First-principles data

Task: estimate the r²SCAN+rVV10 result for MoBi22LaAs8Se24 (space group P1, triclinic) (remark: the magnetic order is undecided).
Answer: magnetic moment per formula unit 3.00 μB

Q: What does HSE06+D3 give for BiIn2P (space group I-42d, tetragonal)?
A: The total spin moment is 0.00 μB/formula unit.

Q: What does PBE+U give for Cr2CsF6 (space group C2, monoclinic)?
A: The total spin moment is 0.00 μB/formula unit.

Q: What does r²SCAN+U give for Mn2LiSbO6 (space group R3, rhombohedral)?
A: The total spin moment is 8.0 μB/formula unit.

Task: estimate the r²SCAN+rVV10 result for NbTa3B (space group Cmcm, orthorhombic).
Answer: total magnetic moment 0.00 μB per formula unit

Task: estimate the DFT-r2SCAN result for FeLaSe3 (space group Pnma, orthorhombic) (remark: another spin order may be lower).
Answer: total spin moment 3.20 μB per formula unit

Q: What does r²SCAN+D4 give for Bi3Hf4Te (space group Pmmn, orthorhombic)?
A: The total moment μ_tot is 0.00 μB per formula unit.

Task: estimate the r²SCAN+rVV10 result for Rb3AsTe4 (space group I-43m, cubic).
Answer: total magnetic moment per formula unit 0.00 μB

Q: What does DFT-r2SCAN give for NiAg2F4 (space group P21/c, monoclinic)?
A: The total magnetization per formula unit is 0.00 μB.

Task: estimate the DFT-r2SCAN result for Cu2Eu3P2N (space group R-3m, rhombohedral).
Answer: magnetic moment 20.20 μB per formula unit

Task: estimate the DFT-r2SCAN result for Ga2CN (space group P-4m2, tetragonal).
Answer: net moment per formula unit 0.00 μB

Q: What does r²SCAN+U give for diiron trioxide (space group Pmma, orthorhombic)?
A: The magnetic moment is 0.00 μB/formula unit.

Q: What does DFT-r2SCAN give for Cu5Ni6Rh (space group Immm, orthorhombic) (remark: another spin order may be lower)?
A: The net moment per formula unit is 3.61 μB.

Q: What does r²SCAN+rVV10 give for Fe4Br2Cl13 (space group P1)?
A: The total spin moment is 0.00 μB/formula unit.

Task: estimate the r²SCANh result for Ca3SnTe4 (space group R-3m).
Answer: total magnetic moment 0.00 μB per formula unit

Task: estimate the DFT-r2SCAN result for GdC6 (space group R-3m, rhombohedral).
Answer: net magnetic moment 0.00 μB per formula unit

Task: estimate the DFT-PBE result for LaTi2RuO6 (space group Cm) (remark: another spin order may be lower).
Answer: net moment 3.0 μB/formula unit

Q: What does DFT-PBE give for Fe3Zr2Ge (space group P63/mmc, hexagonal)?
A: The magnetic moment is 3.98 μB/formula unit.

Q: What does DFT-r2SCAN give for Pa2PbO6 (space group Immm, orthorhombic)?
A: The magnetic moment per formula unit is 0.00 μB.

Task: estimate the DFT-r2SCAN result for Hf5Sb3 (space group P63/mcm, hexagonal).
Answer: magnetic moment per formula unit 0.00 μB

Task: estimate the DFT-PBEsol result for Ru2NpSi2 (space group I4/mmm, tetragonal) (remark: other calculations of this phase find no net moment).
Answer: magnetic moment per formula unit 3.42 μB

Q: What does DFT-r2SCAN give for NpCeLa2N4 (space group P2/m, monoclinic)?
A: The magnetic moment per formula unit is 0.00 μB.

Task: estimate the DFT-r2SCAN result for MgFe3C (space group Pm-3m) (remark: another spin order may be lower).
Answer: net magnetic moment 7.02 μB per formula unit

Q: What does DFT-r2SCAN give for KF (space group F-43m)?
A: The total magnetic moment per formula unit is 0.00 μB.